DFT results

## C12H15Cl2NO2S (space group Cc)
r2SCAN+rVV10 results
ΔE_hull: 223 meV/atom
atomization energy per atom: 4.57 eV per atom
crystal density: 1.52 g/cm3

## PdCe2S4 (space group Fdd2)
r2SCAN results
ΔE_hull: 72 meV/atom
atomization energy per atom: 5.21 eV per atom
crystal density: 5.58 g/cm3

## BiRbS2 (space group R-3m)
r2SCAN+rVV10 results
ΔE_hull: 0.0 meV/atom
atomization energy per atom: 3.32 eV per atom
crystal density: 5.25 g/cm3
formation enthalpy with spin-orbit coupling: -0.845 eV per atom

## VPu3Rb2O12 (space group P1)
r2SCAN results
ΔE_hull: 92 meV/atom
atomization energy per atom: 5.39 eV per atom
crystal density: 5.75 g/cm3
formation enthalpy with spin-orbit coupling: -2.677 eV per atom

## Pu2NpRb3Te6 (space group C2/m)
r2SCAN+rVV10 results
ΔE_hull: 0.0 meV/atom
atomization energy per atom: 3.94 eV per atom
crystal density: 6.26 g/cm3
formation enthalpy with spin-orbit coupling: -1.413 eV per atom

## KPN2 (space group I-42d)
r2SCAN results
ΔE_hull: 0.0 meV/atom
atomization energy per atom: 4.16 eV per atom
crystal density: 3.29 g/cm3

## SnMnCs2S4 (space group Fddd)
r2SCAN+rVV10 results
ΔE_hull: 18 meV/atom
atomization energy per atom: 3.73 eV per atom
crystal density: 3.67 g/cm3
formation enthalpy with spin-orbit coupling: -1.129 eV per atom

## TiMnO4 (space group Cccm)
r2SCAN+U results
ΔE_hull: 84 meV/atom
crystal density: 4.22 g/cm3

## Au2MnF8 (space group P2_1/c)
r2SCAN+U results
ΔE_hull: 14 meV/atom
crystal density: 6.15 g/cm3
formation enthalpy with spin-orbit coupling: -1.733 eV per atom

## Cs2HBO2 (space group Cmc2_1)
r2SCAN results
ΔE_hull: 42 meV/atom
atomization energy per atom: 4.27 eV per atom
crystal density: 4.24 g/cm3

## C28H32Br2CuN8O2 (space group P-1)
r2SCAN+rVV10 results
ΔE_hull: 187 meV/atom
atomization energy per atom: 4.81 eV per atom
crystal density: 1.72 g/cm3

## PmCeO2Te (space group I4mm)
r2SCAN results
remark: 4f levels left out
ΔE_hull: 0.0 meV/atom
crystal density: 6.96 g/cm3
net moment μ_net not counting the promethium 4f electrons: 1 μB per formula unit
formation enthalpy with spin-orbit coupling: -3.195 eV per atom

## SnCuTb3Se7 (space group P6_3)
r2SCAN results
remark: 4f levels left out
ΔE_hull: 17 meV/atom
crystal density: 6.85 g/cm3
formation enthalpy with spin-orbit coupling: -1.494 eV per atom
measured: density = 7.0319 g/cm³ (hexagonal, calculated from lattice parameters)

## InPbBr2F (space group Pmmn)
r2SCAN+rVV10 results
ΔE_hull: 80 meV/atom
atomization energy per atom: 3.27 eV per atom
crystal density: 5.80 g/cm3
formation enthalpy with spin-orbit coupling: -1.282 eV per atom

## Pa6MnCl15 (space group Fmm2)
r2SCAN+U+rVV10 results
ΔE_hull: 146 meV/atom
crystal density: 5.10 g/cm3
formation enthalpy with spin-orbit coupling: -1.765 eV per atom

## Sc3Na4SbSe8 (space group R-3m)
r2SCAN results
ΔE_hull: 12 meV/atom
atomization energy per atom: 4.01 eV per atom
crystal density: 4.29 g/cm3
formation enthalpy with spin-orbit coupling: -1.556 eV per atom

## Zr3Br2Cl4 (space group P3m1)
r2SCAN+rVV10 results
ΔE_hull: 16 meV/atom
atomization energy per atom: 4.76 eV per atom
crystal density: 4.59 g/cm3

## Cr2LiK3O8 (space group P-3m1)
r2SCAN results
ΔE_hull: 7 meV/atom
atomization energy per atom: 4.56 eV per atom
crystal density: 2.88 g/cm3

## Ta4Cu3AgO12 (space group Im-3)
r2SCAN results
ΔE_hull: 93 meV/atom
atomization energy per atom: 6.25 eV per atom
crystal density: 9.10 g/cm3
formation enthalpy with spin-orbit coupling: -2.220 eV per atom

## ZnNa2O2 (space group P2_1/c)
r2SCAN results
ΔE_hull: 0.0 meV/atom
atomization energy per atom: 3.40 eV per atom
crystal density: 3.68 g/cm3

## TiBa2Se5 (space group P2_1/c)
r2SCAN+rVV10 results
ΔE_hull: 0.0 meV/atom
atomization energy per atom: 4.62 eV per atom
crystal density: 5.19 g/cm3

## half-Heusler HfRhSb (space group F-43m)
r2SCAN results
ΔE_hull: 0.0 meV/atom
atomization energy per atom: 5.84 eV per atom
crystal density: 10.89 g/cm3
formation enthalpy with spin-orbit coupling: -1.053 eV per atom

## SnNa5As3 (space group P2_1/c)
r2SCAN results
ΔE_hull: 0.0 meV/atom
atomization energy per atom: 2.47 eV per atom
crystal density: 3.45 g/cm3
formation enthalpy with spin-orbit coupling: -0.556 eV per atom

## Li2FeGeO4 (space group Pmn21)
r2SCAN+U results
ΔE_hull: 0.0 meV/atom
crystal density: 3.93 g/cm3